Computed values

crystal	symmetry	method	net spin moment [μ_B/atom]
MgTe	F-43m, No. 216	HSEsol	0.00
TiPt5Ge	P4/mmm	DFT-r2SCAN	0.00
alpha-ZrSi	Pnma, No. 62	DFT-r2SCAN	0.00
La3EuZr4O14	R-3m, No. 166	DFT-r2SCAN	0.27